DFT results

formula, symmetry, system, functional, remark, result
C40 TaSi2, P6422, -, r²SCAN, without LO-TO splitting, top zone-centre optical mode 412 cm^-1
GdOCl, P4/nmm, -, SevenNet-0 (machine-learned potential), -, lowest q = 0 optical phonon frequency ν_opt (minus sign if imaginary) -180.4 cm^-1
trigonal BaBi2O6(0001) surface, No. 162, -, r²SCAN+rVV10, -, surface energy σ 0.80 J/m²
trigonal Br6LaPbRb, No. 163, -, r²SCAN+rVV10, -, rubidium electric field gradient (Vzz) 0.86 ×10²¹ V/m²; asymmetry parameter of the electric field gradient at Rb 0.00; Rb quadrupolar coupling magnitude 2.79 MHz; highest nuclear quadrupole resonance frequency of rubidium 1.39 MHz; lead electric field gradient (Vzz) 1.13 ×10²¹ V/m²; asymmetry parameter of the electric field gradient at Pb 0.00
orthorhombic TiOF2 (titanyl fluoride), No. 20, -, r²SCAN, -, average Bader charge of Ti 2.44 e; average Bader charge of O -1.01 e; average Bader charge of F -0.71 e
hexagonal SeTe2, No. 186, "arsenic substituting for selenium (As(Se)), in the growth that favours it most", r²SCAN+rVV10 with HSE06 band edges, -, "formation energy (charge +1, Fermi level at VBM) 1.09 eV; formation energy (charge 0, Fermi level at VBM) 1.36 eV; formation energy (charge -1, Fermi level at VBM) 1.37 eV"
hexagonal BaHfO9Si3, No. 188, conduction electrons, HSE06+SOC, -, Seebeck coefficient at 900 K and a carrier concentration of 1e+18 cm⁻³ -620 uV/K; Seebeck coefficient at 900 K and a carrier concentration of 1e+19 cm⁻³ -424 uV/K; Seebeck coefficient at 900 K and a carrier concentration of 1e+20 cm⁻³ -242 uV/K; Seebeck coefficient at 900 K and a carrier concentration of 1e+21 cm⁻³ -121 uV/K
tetragonal Al4PdPt3Sr2, No. 115, -, r²SCAN, -, bulk modulus 102 GPa